DFT results

| formula | space group | functional | remark | result |
|---|---|---|---|---|
| Cs2LiTmBr6 | Fm-3m | r²SCAN+rVV10 | - | conventional cell volume (Z = 4) 1293 Å³ |
| SrGaSi | P-6m2 | r²SCAN+rVV10 | - | conventional cell volume (Z = 1) 70.74 Å³ |
| PdPb2 | I4/mcm | MACE-MPA-0 (machine-learned potential) | - | conventional cell volume 291.8 Å³; number of formula units Z 4 |
| Ga2Al2As3P | Fmm2 | PET-OMat-S (machine-learned potential) | - | conventional cell volume 733.4 Å³; number of formula units Z 4 |
| SnSi2Ge3 | Cc | revPBE | - | conventional cell volume (24 atoms) 592.6 Å³ |
| AgCdI3 | Cc | PBEsol | - | conventional cell volume (Z = 4) 744.6 Å³ |
| Zr4Al2CO | P-31m | MACE-MPA-0 (machine-learned potential) | - | conventional cell volume 404.3 Å³; number of atoms in the cell 24; volume per atom 16.85 Å³ |
| diamond cubic Sn | - | WC | - | conventional cell volume (8 atoms) 278.5 Å³ |
| SrGa2N2 | R-3m | r²SCAN | - | conventional cell volume (hexagonal axes, 15 atoms) 215.5 Å³ |
| ErAu2 | I4/mmm | r²SCAN | - | conventional cell volume (Z = 2) 121.3 Å³ |
| Ru5Pt4 | I4/mmm | rev-vdW-DF2 | - | conventional cell volume 259.4 Å³; number of formula units Z 2 |
| CaPd3 | Pm-3m | r²SCAN | - | conventional cell volume 68.32 Å³; number of formula units Z 1 |
| Ca3CoC4 | C2/m | SevenNet-0 (machine-learned potential) | doubtful: it relaxed to a cell whose proportions differ from the given one's by over 8% | conventional cell volume (Z = 2) 252.4 Å³ |
| SrInP | P3m1 | PET-OMat-S (machine-learned potential) | - | conventional cell volume (3 atoms) 87.10 Å³ |
| C6H6ClN | P21/c | r²SCAN+rVV10 | - | conventional cell volume 569.0 Å³; number of formula units Z 4 |
| NbWCo4 | F-43m | r²SCAN | - | conventional cell volume (24 atoms) 304.1 Å³; volume per atom 12.67 Å³ |
| chalcopyrite ZnSnAs2 | - | PBE | - | conventional cell volume (16 atoms) 420.5 Å³; volume per atom 26.28 Å³ |
| SrSbO2F | P21/m | r²SCAN | - | conventional cell volume 188.9 Å³; number of formula units Z 2 |
| Ag3GaO3 | R32 | MACE-MPA-0 (machine-learned potential) | - | conventional cell volume (hexagonal axes, Z = 3) 333.7 Å³ |
| LaScCO | R3m | PBE | - | conventional cell volume (hexagonal axes, 12 atoms) 187.0 Å³ |
| Ir2CoPtGe4Si4 | P2/m | PET-OMat-S (machine-learned potential) | - | conventional cell volume 195.0 Å³; number of formula units Z 1; volume per atom 16.25 Å³ |
| La2AlGe | Amm2 | MS0 | - | conventional cell volume (Z = 2) 221.4 Å³ |
| HfWSi | P3m1 | PET-OMat-S (machine-learned potential) | - | conventional cell volume (3 atoms) 53.94 Å³; volume per atom 17.98 Å³ |
| LiPr2O3H | Immm | r²SCAN | - | conventional cell volume 163.9 Å³; number of atoms in the cell 14 |